At the r2SCAN with HSE06 band edges level, Sb on Ge's site in Dy3CuGeSe7 in P63 shows a no-phonon line energy for hole trapping by the defect in charge state 0 of 1.14 eV, an E_rel (h⁺ capture at q = 0) of 0.30 eV, a mean energy of the phonons coupled to hole capture by a centre of charge 0 of 18 meV, a lower bound on the Huang–Rhys factor S for hole capture in charge state 0 of 16.7, a classical barrier height E_b for nonradiative h⁺ capture at q = 0 of 0.59 eV and a peak emission energy E_em for hole capture at charge 0 (if radiative) of 0.84 eV.

According to LDA, a slab cut parallel to the (010) plane of CaZr5N6 (~15 Å slab cut parallel to {110} of the cubic parent structure, with As occupying the outermost N sites) has a density of states N(E) averaged over approximately E_F ± 0.2 eV of 0.375 states/eV per atom.

According to r2SCAN+rVV10, Rb2SrThS4 in P2/m has an E above hull of 1 meV/atom, a cohesive energy E_c of 4.87 eV atom⁻¹, a density of 4.27 g/cm³ and a formation enthalpy with spin-orbit coupling of -2.086 eV atom⁻¹.

According to r2SCAN with independent particles and HSE06's gap, at 589 nm, rhodochrosite (manganese carbonate) has a double refraction at 589 nm (if that is longer than the direct-gap wavelength) of 0.198 and a refractive index n at 589 nm (below the direct band gap) of 1.77.

At the r2SCAN+rVV10 level, C32H16GeI4N8 in P-1 shows an E above hull of 242 meV/atom, a cohesive energy E_c of 5.41 eV atom⁻¹, a density of 2.40 g/cm³ and a formation enthalpy with spin-orbit coupling of 0.036 eV atom⁻¹.

At the r²SCAN level, SrLaON in P4/mmm shows an E above hull of 41 meV/atom, a cohesive energy E_c of 5.55 eV atom⁻¹ and a density of 5.93 g/cm³.

At the r²SCAN level, LiIn2Ga4 in Fmmm shows a density of 5.94 g/cm³, a formation energy with respect to competing phases of 89 meV/atom, a cohesive energy E_c of 2.59 eV atom⁻¹ and a DOS at the Fermi level of 0.28 per eV per atom.

At the HSE06+SOC level, conduction-band electrons in Ca2PtO4 in Cmmm shows a S at carrier concentration 1e+18 cm⁻³ and T = 600 K of -750 μV/K, a S at carrier concentration 1e+19 cm⁻³ and T = 600 K of -552 μV/K, a S at carrier concentration 1e+20 cm⁻³ and T = 600 K of -355 μV/K and a S at carrier concentration 1e+21 cm⁻³ and T = 600 K of -168 μV/K.

According to r2SCAN+rVV10, BaSrTi2O6(110) [perovskite (100)] with a PdCu3(100) overlayer has a shortest distance across the interface of 2.04 Å and an interfacial dipole shift of 0.620 eV.

At the r2SCAN+rVV10 level, Si3O2Cl8 in Pnma shows a cell volume per atom of 25 Å³ per atom.

According to Boltzmann equation in PET-MAD, on a structure that the potential relaxed and DFT didn't, MgHgTe2 in R3m (temperature: 300) has an isotropic average of the lattice thermal conductivity κ_l at 300 K from MLP-based BTE calculations of 2.23 W/(m K), a MLIP-BTE lattice thermal conductivity κ_L in the best-conducting direction at 300 K of 2.35 W/(m K), a κ_L along the lowest-κ direction at 300 K (MLIP, BTE) of 1.97 W/(m K), a lattice thermal conductivity anisotropy ratio κ_max/κ_min at 300 K (BTE, machine-learned potential) of 1.19, a directionally averaged lattice thermal conductivity κ_L of the isotopically pure crystal at 300 K from the phonon BTE with an ML potential of 2.25 W/(m K) and a MLIP-BTE average phonon linewidth normalized by frequency at 300 K of 3.90 %.

At the PBEsol level, TiTaSi in P4/nmm (remark: doubtful: the cell is unstable against strain in DFT) shows a C11 of 182.2 GPa, a C12 of 222.1 GPa, a C13 of 82.72 GPa, a C33 of 362.1 GPa and a C44 of 68.75 GPa.

According to r2SCAN+rVV10, TlAg2TaS4 in Ama2 has a number of 6s electrons per thallium atom in filled states of 2.0, a Tl 6s-band center vs. VBM (occupied states) of -4.60 eV, a number of 6p electrons per thallium atom in filled states of 0.8, a number of 4d electrons per silver atom in filled states of 9.7, an Ag 4d-band center vs. VBM (occupied states) of -3.64 eV and a number of 5d electrons per tantalum atom in filled states of 3.8.

At the r²SCAN level, Au7Zn2 in P-3m1 shows a distance between the nearest gold and zinc atoms of 2.66 Å and a first-neighbor distance r(Au–Au) of 2.77 Å.

According to r²SCAN, La8Ag2In in C2/m has a CIELAB lightness L* of 85, a redness (a*) of -2, a yellowness (b*) of 5 and a CIELAB chroma C* of 5.

According to r²SCAN, Mg2TiTaN4 in P2/m has an imaginary part of the interband dielectric function at 0.5 eV of 2.1, an imaginary part of the interband dielectric function at 0.75 eV of 0.53, an imaginary part of the interband dielectric function at 1 eV of 0.26, an imaginary part of the interband dielectric function at 1.25 eV of 0.18, an imaginary part of the interband dielectric function at 1.5 eV of 0.25 and an imaginary part of the interband dielectric function at 2 eV of 0.22.